First-principles data

With PBEsol+U, we obtain for BaSrTi2O6 (I4mm) (remark: doubtful) a volume of the conventional unit cell (20 atoms) of 247.8 Å³ and a volume per atom of 12.39 Å³. Calculations on Ge$_2$IrNb$_2$ (P4/mbm) with BEEF-vdW yield a unit-cell volume of 164.3 Å³ and a number of atoms in the cell of 10. Calculations on InMn$_2$Mo$_3$Se$_8$ (R$\bar{3}$m) with r2SCAN meta-GGA yield a conventional cell volume (hexagonal axes, Z = 3) of 992.9 Å³ and a volume per atom of 23.64 Å³. Calculations on CoRhSe$_4$Ti (Cm) with r2SCAN meta-GGA yield a volume of the conventional unit cell of 261.8 Å³, a number of formula units Z of 2 and a volume per atom of 18.70 Å³. Calculations on BrH$_2$La (R$\bar{3}$m) with r²SCAN+D3(BJ) yield a unit cell volume (hexagonal axes, Z = 6) of 444.4 Å³ and a volume per atom of 18.52 Å³. With DFT-LDA, we obtain for ordered LaGa$_{0.5}$In$_{0.5}$O$_3$ (R$\bar{3}$) a cell volume (hexagonal axes, 30 atoms) of 372.6 Å³. Calculations on Cs$_2$CuSb (Cmcm) with r2SCAN meta-GGA yield a volume of the conventional unit cell (16 atoms) of 649.9 Å³. Calculations on Ba$_2$CdIn$_2$O$_6$ (C2/m) with GGA-PBEsol yield a volume of the conventional unit cell of 381.8 Å³ and a number of atoms in the cell of 22. With GGA-PBEsol, we obtain for BiKNb$_2$O$_6$ (Amm2) a unit-cell volume (20 atoms) of 263.0 Å³. Calculations on Cd$_5$Se$_4$Te (I$\bar{4}$m2) with r²SCAN+rVV10 yield a volume of the unit cell of 595.2 Å³ and a number of formula units Z of 2. With HSE06+D3, we obtain for Pt$_2$S$_3$Se (C2/m) a volume of the unit cell of 495.7 Å³, a number of formula units Z of 4 and a volume per atom of 20.65 Å³. With r²SCANh, we obtain for NbSbO4 (Pna21) a cell volume of 324.7 Å³ and a number of formula units Z of 4. Calculations on ScSbGe2Se5 (P3m1) with DFT-LDA yield a unit cell volume of 204.8 Å³ and a number of formula units Z of 1. Calculations on Sr2Nb2O7 (C2/m) with r2SCAN meta-GGA yield a unit cell volume of 392.5 Å³ and a number of formula units Z of 2. Calculations on AuGe$_7$O$_{48}$V$_{16}$ (P1) with HSE06 hybrid DFT yield a conventional cell volume (72 atoms) of 735.1 Å³. Calculations on AlHg$_2$La (Fm$\bar{3}$m) with DFT-LDA yield a conventional cell volume (Z = 4) of 370.6 Å³. Calculations on cotunnite-type Cl$_2$Sn with MS2 yield a volume of the unit cell of 321.4 Å³ and a number of atoms in the cell of 12. With MACE-MPA-0+D3(BJ) (machine-learned potential), we obtain for antiperovskite ClNa$_3$O a volume of the conventional unit cell (5 atoms) of 90.88 Å³. With DFT-LDA, we obtain for rhombohedral graphite (C) (R-3m) a conventional cell volume (hexagonal axes, 6 atoms) of 51.02 Å³ and a volume per atom of 8.503 Å³. With GGA-PBEsol, we obtain for Nb$_2$W$_3$ (I4/mmm) a unit cell volume of 163.0 Å³ and a number of formula units Z of 2. With GGA-PBEsol, we obtain for Al$_6$AsNP$_4$ (P3m1) a conventional cell volume (12 atoms) of 229.0 Å³. Calculations on Cd$_3$Mg (R$\bar{3}$m) with MACE-MPA-0 (machine-learned potential) yield a unit-cell volume (hexagonal axes) of 272.9 Å³ and a number of formula units Z of 3. With GGA-PBEsol, we obtain for Dy$_2$LiSi$_2$ (P4/mbm) a volume of the conventional unit cell of 206.3 Å³ and a number of atoms in the cell of 10. With PET-OMAD-S (machine-learned potential), we obtain for Ge$_3$Sb$_4$ (P6$_3$/m) a unit-cell volume of 452.0 Å³ and a number of formula units Z of 2.